First-principles data

1. Cu₂Ni₂AgAuIn₄ (#8): SCAN+rVV10 density of electronic states g(E) within roughly 0.4 eV on either side of the Fermi level 0.402 states/eV per atom
2. CaZnGa₃, (100) slab, about 8 Å thick, with Mg for the outermost Ca: r2SCAN meta-GGA (remark: doubtful) density of electronic states g(E) within roughly 0.2 eV on either side of the Fermi level 0.327 states/eV per atom
3. Co₂RuNiCu₃ (#42): GGA-PBEsol density of electronic states g(E) within roughly 0.4 eV on either side of the Fermi level 0.962 states/eV per atom, spin polarisation in the vicinity of the Fermi level -28.21 %, maximum local spin moment 1.624 μB
4. La₅Ni₂Ge (#140): r2SCAN meta-GGA L* 81, CIELAB a* (+ red, − green) -1, yellowness (b*) 1, chroma C* 1
5. SrPd₂SnSi (#129): r2SCAN meta-GGA superconducting energy gap 0.34 meV, relative spread of SC gap values 120 %, London penetration depth λ_L 54 nm, superconducting coherence length 230 nm, phonon-enhanced Sommerfeld coefficient 9.0 mJ/(K² mol of formula units), N(E_F) for both spins 0.45 per eV per atom
6. MnTaS₄ (#10): r²SCAN+rVV10 electronic density of states at the Fermi level N(E_F) 0.29 per eV per atom
7. CeYO₂Br₂ (#99): r²SCAN+rVV10 shifted to the HSE06 gap n(0) 1.91, ε_∞ 3.64, index of refraction at 589 nm 1.93, long-wavelength birefringence 0.067, birefringence (λ = 589 nm) 0.071, Abbe value 52
8. CoMn₂Ti₃(PO₄)₆ (#1): r²SCAN+U spontaneous magnetization 0.34 T
9. SiSn (9.375% Sn)/Ge interface grown on Si₀.₂₅Ge₀.₇₅(110): HSE06 with spin–orbit coupling conduction-band edge of Ge above that of Si₀.₉₀₆₂₅Sn₀.₀₉₃₇₅ 0.333 eV, valence-band edge of Si₀.₉₀₆₂₅Sn₀.₀₉₃₇₅ above that of Ge -0.541 eV, calculated band gap of Si₀.₉₀₆₂₅Sn₀.₀₉₃₇₅ 0.854 eV, calculated band gap of Ge 0.646 eV
10. Zn2GeF8 (C2/m): r2SCAN meta-GGA phonon contribution to the Helmholtz free energy (T = 50 K) 55 meV atom⁻¹, phonon contribution to the Helmholtz free energy (T = 100 K) 53 meV atom⁻¹, phonon contribution to the Helmholtz free energy (T = 200 K) 42 meV atom⁻¹, phonon contribution to the Helmholtz free energy (T = 298 K) 23 meV atom⁻¹, phonon contribution to the Helmholtz free energy (T = 600 K) -76 meV atom⁻¹, phonon contribution to the Helmholtz free energy (T = 1000 K) -263 meV atom⁻¹
11. Cd3BeS4 (I-42m), Cd vacancy, site 2a at 0 0 0: r²SCAN with HSE06 band edges no. of unpaired e⁻ (charge +2) 0.00, no. of unpaired e⁻ (charge -1) 1, no. of unpaired e⁻ (charge -2) 0.00
12. YZr₄N₆ (#63): r2SCAN meta-GGA Y-4d N(E_F) per eV per Y atom 0.077, Zr-4d N(E_F) per eV per Zr atom 0.22, N-2p N(E_F) per eV per N atom 0.034
13. Zr₂N₂Te (#194), at 5 GPa: HSE06 hybrid DFT lowest optical phonon frequency at Γ (imaginary shown as negative) 75.90 cm-1
14. Cr₂TaWN₄ (#143): v2-sregTM density of electronic states g(E) within roughly 0.4 eV on either side of the Fermi level 0.475 states/eV per atom, spin polarisation in the vicinity of the Fermi level -6.19 %, maximum local spin moment 1.428 μB
15. CaYbNi₄Ge₂ (#187): r2SCAN meta-GGA real part of the dielectric constant at a wavelength of 633 nm -4.2, imaginary part of the relative permittivity at 633 nm 9.7
16. Y₄Hf₄Zn₇Cd (#12), far pair: CHGNet 0.3.0 (machine-learned potential) pair interaction energy (negative = attractive) 0.000 eV
17. ScZrGe₂ (#38): r2SCAN meta-GGA electronic density of states at the Fermi level N(E_F) 0.35 per eV per atom
18. La₂Al₂Se (#166): mBEEF density of electronic states g(E) within roughly 0.2 eV on either side of the Fermi level 0.417 states/eV per atom
19. PbTe₃ (#123): r2SCAN meta-GGA E_form -0.18 eV atom⁻¹
20. TaV₂InC₂ (#194): r2SCAN meta-GGA Ta-5d N(E_F) per eV per Ta atom 0.21, V-3d N(E_F) per eV per V atom 1.16, In-5s N(E_F) per eV per In atom 0.006, In-5p N(E_F) per eV per In atom 0.079, C-2p N(E_F) per eV per C atom 0.077
21. BiIn₂Te₄ (#87): r²SCAN+rVV10 shifted to the HSE06 gap n(0) 3.32, ε_∞ 11.1, index of refraction at 589 nm 3.98, long-wavelength birefringence 0.349, birefringence (λ = 589 nm) 0.579, direct absorption onset at α = 1 μm⁻¹ 1.38 eV
22. Zn₂Sn₂As₃P (#5), As vacancy (V_As), site 2a at 0 0.77 0, in the growth that favours it most: r²SCAN+rVV10 with HSE06 band edges (remark: further charges may be stable) formation energy with the Fermi level at midgap 1.48 eV
23. CrTa₄Te₄ (#55): r²SCAN+rVV10 magnetic moment per atom 0.00 Bohr magnetons per atom
24. Ca₅In₂P₆ (#55): r2SCAN meta-GGA hole effective mass along the c axis 0.25 m_0, b-axis hole effective mass 1.6 m_0, effective mass of holes in the a direction 28 m_0